{"formula": "triclinic Cs8Sb2O9", "sg": "P-1", "xc": "r²SCAN", "theoretical minimum vertical gap between the valence and conduction bands [eV]": 1.43}